DFT results

## WMoSeS3 (P-6m2)
r2SCAN+rVV10 and r2SCAN results
average energy of the polar longitudinal-optic modes: 39 meV

## Li4Sr3Ge2N6 (C2/m)
DFT-r2SCAN results
average energy of the polar longitudinal-optic modes: 48 meV

## Sr3Bi2Te2S4 (R-3m)
r2SCAN+rVV10 and r2SCAN results
average energy of the polar longitudinal-optic modes: 22 meV

## La2Zr2O5Se2 (I4/mmm)
DFT-r2SCAN results
average energy of the polar longitudinal-optic modes: 58 meV

## RhSiTe3 (R-3)
r2SCAN+rVV10 and r2SCAN results
average energy of the polar longitudinal-optic modes: 17 meV

## Ca5As3F (I4/mcm)
DFT-r2SCAN results
average energy of the polar longitudinal-optic modes: 25 meV

## Ba3OS2 (P-3m1)
r2SCAN+rVV10 and r2SCAN results
average energy of the polar longitudinal-optic modes: 35 meV

## La3BO3N2 (Pnma)
DFT-r2SCAN results
average energy of the polar longitudinal-optic modes: 59 meV

## CuGaAl4Se8 (P-42m)
DFT-r2SCAN results
average energy of the polar longitudinal-optic modes: 36 meV

## ZnGa2Te3S (P1)
r2SCAN+rVV10 and r2SCAN results
average energy of the polar longitudinal-optic modes: 28 meV

## bismuth selenite (P21/c)
DFT-r2SCAN results
average energy of the polar longitudinal-optic modes: 44 meV

## TlGeI3 (Pnma)
r2SCAN+rVV10 and r2SCAN results
average energy of the polar longitudinal-optic modes: 14 meV